r2SCAN with spin–orbit coupling run on Ba2Bi2O5 (P21/c), p-type carriers finished: highest power factor over relaxation time (with a coefficient of at least 100 microvolt per K, 300 K) = 9.1 ×10¹⁰ W/(m K² s)
HSE06 run on SrVO2(SeO3)F (Pbca), N on the O site (N(O)), 8c site (0.23, 0.04, 0.06) (remark: further charges may be stable) finished: transition level above valence band (+1/0) = 2.14 eV, transition level below conduction band (+1/0) = 2.35 eV, transition level above valence band (0/-1) = 2.21 eV, transition level below conduction band (0/-1) = 2.27 eV
r2SCAN with HSE06 band edges run on In(SeO3)(OH) (P-1), O vacancy, site 2i at 0.14 0.16 0.71 (remark: further charges may be stable) finished: transition level above valence band (+2/+1) = 1.23 eV, transition level below conduction band (+2/+1) = 3.94 eV, transition level above valence band (+1/0) = 2.42 eV, transition level below conduction band (+1/0) = 2.75 eV
r2SCAN run on YBi2O4Te (P4/mmm) finished: shear modulus = 33.5 GPa, Young's modulus = 86.1 GPa, Poisson ratio = 0.29, density = 7.69 g/cm³, hydrostatic bulk modulus = 60.5 GPa, universal anisotropy index = 1.8
r2SCAN run on MgZnO2 (Pna21) (remark: signs depend on the cell's orientation) finished: second-harmonic coefficient (d33) = 5.63 pm/V, second-harmonic coefficient (d31) = -1.70 pm/V, second-harmonic coefficient (d32) = -1.70 pm/V
LDA run on GaO (gallium monoxide) (I4/mmm) finished: volume = 13.3 Å³/atom
r2SCAN run on Cd3BeS4 (I-42m) finished: net moment = 0.00 μB/atom
AMSET without the carriers' screening of phonons (r2SCAN's bands fitted to HSE06's, with spin-orbit coupling) run on CsCu3S2 (P-3m1), temperature: 900, bands: hse06, carriers: holes, doping: 19 finished: Seebeck coefficient with 10¹⁹ holes per cm³ at 900 K by AMSET = 514 μV/K, peak power factor with holes at 900 K by AMSET = 6.9 μW/(cm K²), peak power factor with holes at 900 K by AMSET along the best axis = 10.3 μW/(cm K²), ratio of the best axis's peak power factor with holes at 900 K by AMSET to the worst axis's at that doping = 52.9, peak figure of merit with holes at 900 K for an assumed lattice = 0.46
r2SCAN+U run on BiNiIrO6 (P42nm) finished: distance to the next valence band of its spin = 0.00 eV
r2SCAN run on KPbSeI (R3m) finished: lowest optical phonon at the zone centre (negative if imaginary) = 48.80 cm⁻¹, mean lattice thermal conductivity at 300 K = 1.139 W/(m K), lattice thermal conductivity across the c axis at 300 K = 1.296 W/(m K), lattice thermal conductivity along the c axis at 300 K = 0.825 W/(m K), mean lattice thermal conductivity at 300 K with a single isotope of each element = 1.141 W/(m K)
r2SCAN+rVV10 shifted to the HSE06 gap run on NdSmGeBr2 (P3m1) (remark: 4f levels left out) finished: theoretical onset above band gap = 0.34 eV, onset of direct absorption at 10 per μm = 0.81 eV
mBEEF run on SrLa2Al2 (Cmmm) finished: density of states within about 0.2 eV of the Fermi level = 1.026 states/eV per atom
r2SCAN+rVV10 run on In2GeTe (R-3m) finished: energy of formation = -0.09 eV/atom
r2SCAN+rVV10 with HSE06 band edges run on LaInGeS4 (P21), N on the S site (NS), 2a site, fractional coordinates 0.01, 0.26, 0.78, growth limit where the defect forms most readily finished: formation energy with Fermi level at valence band top (charge +1) = 1.22 eV, formation energy with Fermi level at valence band top (charge -1) = 2.93 eV
r2SCAN run on Zr4GeC2Sb (P-6m2) finished: field gradient Vzz (Ge) = -21.2 ×10²¹ V/m², field gradient's asymmetry (Ge) = 0.00, quadrupole coupling size (Ge) = 101 MHz, highest NQR line (Ge) = 16.8 MHz, field gradient Vzz (C) = 0.10 ×10²¹ V/m², field gradient's asymmetry (C) = 0.00
r2SCAN run on Ta3Nb4Au (Pmmm) finished: bulk modulus = 192 GPa